DFT results

Calculations on SrCu2F8 in I422 with r2SCAN (remark: has imaginary modes; without LO-TO splitting) yield a highest zone-center phonon frequency of 671 cm-1.
With r2SCAN+U, we obtain for ilmenite-type MnGeO$_3$ in No. 148 (remark: without LO-TO splitting) a highest zone-center phonon frequency of 699 cm-1.
Calculations on TaVCrRu in No. 99 with HSE06 (remark: without LO-TO splitting) yield a highest zone-center phonon frequency of 366 cm-1.
Calculations on WMoRu$_4$Cu$_2$ in No. 38 with PBEsol (remark: without LO-TO splitting) yield a highest zone-center phonon frequency of 253 cm-1.
With PBEsol, we obtain for Ni5In in P-62m (on the lattice of Cu5In) (remark: without LO-TO splitting) a highest zone-center phonon frequency of 237 cm-1.
With r2SCANh, we obtain for TiPoO$_4$ in No. 36 (remark: without LO-TO splitting) a highest zone-center phonon frequency of 853 cm-1.
With PET-OMat-S (machine-learned potential), we obtain for WRuNi$_2$ in No. 139 (remark: without LO-TO splitting) a highest zone-center phonon frequency of 236 cm-1.
Calculations on RhPtAl$_2$ in No. 123 with HSE06 (remark: without LO-TO splitting) yield a highest zone-center phonon frequency of 329 cm-1.
With MACE-MPA-0 (machine-learned potential), we obtain for Sr$_2$CdO$_3$ in No. 71 (remark: without LO-TO splitting) a highest zone-center phonon frequency of 379 cm-1.
With r2SCAN, we obtain for K$_3$AgO$_2$ in No. 72 (remark: without LO-TO splitting) a highest zone-center phonon frequency of 435 cm-1.
Calculations on Mn$_2$CoAl in No. 99 with PBEsol (remark: doubtful; without LO-TO splitting) yield a highest zone-center phonon frequency of 362 cm-1.
Calculations on PbCl$_4$ in No. 121 (P = 3 GPa) with PET-OMat-S+D3(BJ) (machine-learned potential) (remark: without LO-TO splitting) yield a highest zone-center phonon frequency of 336 cm-1.
Calculations on Y2Ag2Se3S in Cm (at 6 GPa) with PBEsol (remark: without LO-TO splitting) yield a highest zone-center phonon frequency of 307 cm-1.
Calculations on TiVGe in No. 139 with HSE06 (remark: without LO-TO splitting) yield a highest zone-center phonon frequency of 327 cm-1.
Calculations on AgLaO2 in R-3m with HSE06 (remark: without LO-TO splitting) yield a highest zone-center phonon frequency of 573 cm-1.
Calculations on Ag$_2$BeSiSe$_4$ in No. 82 with HSE06 (remark: without LO-TO splitting) yield a highest zone-center phonon frequency of 475 cm-1.